Simulation summary

SrN2 (I4/mmm) by PET-OMAD-S (machine-learned potential) => unit cell volume (6 atoms) 88.33 Å³
MgSc2ZrN4 (I-42m) by LDA => volume of the conventional unit cell (16 atoms) 222.8 Å³, volume per atom 13.93 Å³
Nb2VMn (Fm-3m, cubic) by HSE06 => cell volume 234.6 Å³, number of formula units Z 4
hcp Li (P63/mmc) by PET-MAD-S 1.6 (machine-learned potential) => unit cell volume (2 atoms) 42.22 Å³
LuAg2In (Fm-3m) by PET-OMat-S (machine-learned potential) => unit cell volume (16 atoms) 329.3 Å³
In4Sn (I4/m, tetragonal) by r2SCAN+rVV10 => conventional cell volume (Z = 2) 259.7 Å³
GaHf3N2 (P6_3/mmc, hexagonal) by r2SCAN => volume of the conventional unit cell 168.7 Å³, number of atoms in the cell 12
AgSbO2 (Pnma, orthorhombic) by PBEsol => unit cell volume (Z = 4) 263.9 Å³